DFT results

When Pm-3m TiTc(100) on Fd-3m Y2Ti2O7(100) is calculated with r²SCAN+rVV10, the shortest nearest-neighbour distance across the interface is 2.10 angstrom and the interface dipole is 0.74 eV.

We ran HSE06 on Os3As2 [P-3m1] (+3% shear strain between [0001] and [11-20]) and found that its wavenumber of the lowest-lying optical phonon at the Brillouin zone centre (negative if imaginary) is 82.52 cm-1.

We ran r²SCAN + spin-orbit coupling on positive charge carriers (holes) in triclinic C₁₀H₁₂O₁₄Y₂ [P-1] (remark: The holes are so heavy that they may hop rather than move in bands, which the calculation assumes) and found that its highest power factor normalised by the relaxation time at 300 K is 4.8 ×10¹⁰ W/(m K² s), its highest power factor normalised by the relaxation time at 600 K is 4.4 ×10¹⁰ W/(m K² s) and its highest power factor normalised by the relaxation time at 900 K is 4.0 ×10¹⁰ W/(m K² s).

We ran r2SCAN on orthorhombic VRh₂Pt₃ [Fddd] and found that its shortest Pt–Pt bond length is 2.71 angstrom, its minimum vanadium–platinum bond distance d_min is 2.71 angstrom and its minimum rhodium–platinum bond distance d_min is 2.72 angstrom.

We ran r2SCAN on rhombohedral MgCuAu₄Al₂ [R-3m] and found that its ε′(633 nm) is -11 and its imaginary part of the dielectric function at 633 nm is 21.

We ran r2SCAN on monoclinic Sc₄RuBi [C2/c] and found that its ⟨V_Bader⟩(Sc) is 15.8 Å³, its ⟨V_Bader⟩(Ru) is 33.3 Å³ and its ⟨V_Bader⟩(Bi) is 45.5 Å³.

We ran r²SCAN+rVV10 on RbGdZnSe3 [Cmcm] and found that its enthalpy of formation is -1.62 eV per atom.

When tetragonal CaIn₆Ga [P4/mmm] is calculated with r2SCAN, the bare plasma frequency ω_pl is 6.84 eV, the rms Fermi velocity ⟨v_F²⟩^(1/2) is 10.4 ×10⁵ m/s, the product of resistivity and mean free path is 11.4 ×10⁻¹⁶ Ω m², the smallest principal plasma frequency is 6.49 eV, the highest plasma frequency ω_p in any direction is 7.50 eV and the ρλ along the most favorable axis is 9.76 ×10⁻¹⁶ Ω m².

We ran r2SCAN on tetragonal La₂Ni₄ZnSb₃ [P-4m2] and found that its wavelength of the dip in reflectivity is 390 nm and its reflectance at the dip is 35 %.

We ran r²SCAN+rVV10 on orthorhombic KSrP [Pnma] and found that its enthalpy of formation is -0.90 eV per atom.

We ran HSEsol on cubic Sc₃MoN₄ [I-43m] and found that its calculated direct band gap is 1.57 eV and its theoretical density is 5.64 g/cc.

When the (10-10) hexagonal Lu₂CoAl₃ surface [P6₃/mmc] (Lu₂Al-terminated, with 2 Al beneath) is calculated with r2SCAN, the outward relaxation of surface Al atoms relative to the slab center is 0.11 angstrom and the outward relaxation of surface Lu atoms relative to the slab center is -0.01 angstrom.

We ran r2SCAN on a V(Hf)⁰ center in orthorhombic Hf₂Sn [Pnma] (Hf-rich) and found that its defect formation enthalpy ΔH_f is 1.82 eV.

We ran r²SCAN with HSE06 band edges on Si (110) covered by Ni₂Si, with interfacial As (remark: this method failed its lab check) and found that its φ_Bn is 0.17 eV and its φ_Bp is 0.95 eV.

When Ag4TeSe2 [P1] (+1% uniaxial strain along [100]) is calculated with PBEsol, the N(E) within ~0.4 eV of E_F is 0.173 states/eV per atom, the strain energy per atom is 0.121 meV/atom and the applied uniaxial stress (σ > 0 for tension) is 0.178 GPa.

When monoclinic YWN₃ [Pm] is calculated with LDA, the hole eff. mass (directional harmonic avg.) is 0.477 m0.

We ran DD-r²SCANH on monoclinic SrOCl [C2/m] (on the lattice of CaOCl) and found that its calculated energy band gap is 7.18 eV.

When AgZn2GaSe4 [I-4] is calculated with r2SCAN, the shear modulus G is 24 GPa and the E-modulus is 63 GPa.

When Ca2MgPd2 [Immm] is calculated with r2SCAN, the one-dimensional r.m.s. amplitude of vibration of calcium atoms at 298 K is 0.106 angstrom, the one-dimensional r.m.s. amplitude of vibration of magnesium atoms at 298 K is 0.109 angstrom and the one-dimensional r.m.s. amplitude of vibration of palladium atoms at 298 K is 0.108 angstrom.

We ran r²SCAN with HSE06 band edges on a Bi(Sr) center in ferroelectric SrBi₂Nb₂O₉ (remark: further charges may be stable) and found that its number of unpaired electrons (q = +1) is 0.00 and its number of unpaired electrons (q = 0) is 1.

We ran r2SCAN on tetragonal SrRu₂Ge₂B [P4/mmm] and found that its free-carrier plasma energy without interband screening is 3.69 eV, its minimum unscreened plasma energy over polarizations is 3.61 eV, its lowest bulk plasmon energy is 16.39 eV, its solar absorptance of an opaque sample is 53 %, its visible light transmittance of a 10 nm film is 36 % and its width of the photon-energy range with hyperbolic dispersion is 0.00 eV.

When trigonal SbI₃ (on the r2SCAN+rVV10 structure) is calculated with B3LYP (remark: it relaxed far from the starting structure), the calculated energy band gap is 3.03 eV. As measured, SbI3 (R-3) has a band gap of 2.3 eV.

When orthorhombic Al₂TiO₅ [Pnnm] is calculated with PET-MAD-S 1.6 (machine-learned potential), the atomic volume is 11.7 A^3/atom.

We ran r²SCAN+rVV10 on the (100) orthorhombic GeSb₂Te₄ surface [Pbam] (Sb-terminated, with Te and Te beneath) and found that its calculated surface band gap is 0.14 eV.